Calculations on monoclinic V2NaBr6 [C2/m] with r²SCAN+U+rVV10 yield a bandwidth of hyperbolic dispersion of 0.19 eV and an absorptive part ε_2 of the interband dielectric function averaged from 800 to 2500 nm of 0.34. With r2SCAN, we obtain for orthorhombic VAs [Cmcm] an average on-site force constant of V of 159 N/m and an average on-site force constant of As of 174 N/m. With r2SCAN, we obtain for YZr2 [R-3m] a ΔE_f of 0.1 eV atom⁻¹. Calculations on Sr2Ge3O8 [C2/m] with r2SCAN yield an isochoric specific heat capacity (298 K) of 0.465 J/(g K). With r2SCAN, we obtain for Ba3Bi2PuO9 [P-3m1] a Pu–O nearest-neighbor distance of 2.07 Å, a Bi–O nearest-neighbor distance of 2.21 Å and a Ba–O nearest-neighbor distance of 3.03 Å. With r2SCAN, we obtain for VWCr2 [Pmma] a net magnetic moment μ of 0.0 μB/atom. Calculations on CsYCdTe3 [Cmcm] (at 300 K) with r²SCAN+rVV10 yield a median group speed of heat-carrying modes in the direction of best heat conduction of 1.1 km/s and a median lifetime of heat-carrying phonons along the direction of highest thermal conductivity of 11 ps. Calculations on RaNiAtO6 [C2] with r²SCAN+U yield a hole effective mass along a direction 4° from [10−1] of 3.3 m₀, a hole effective mass along a direction 3° from [101] of 6.9 m₀ and a b-axis hole effective mass of 7.0 m₀. Calculations on TaNi5 [F-43m] with HSE06 yield a density of states within about 0.4 eV of the Fermi energy of 0.467 states/eV per atom. Calculations on Ca2NiIrO6 [P21/c] with r²SCAN+U yield an n-type DOS effective mass of 8.5 m₀, an electron effective density of states (Nc) at 300 K of 6.3e+20 per cm³, an energy of the next same-spin conduction band above the lowest conduction band of 0.02 eV, a m_h* of 3.5 m₀, a valence band DOS mass of 3.5 m₀ and a valence band effective density of states N_v at 300 K of 1.6e+20 per cm³. With r2SCAN, we obtain for a random solid solution of Ag0.5Cu0.5GaO2 [R-3m] a mean first-shell distance R for Ag–O pairs of 2.06 Å and a mean first-shell distance R for Cu–O pairs of 1.89 Å. With r²SCAN+rVV10, we obtain for monoclinic SnZrNa2Se4 [P2/m] a ΔE_f of -1.2 eV atom⁻¹.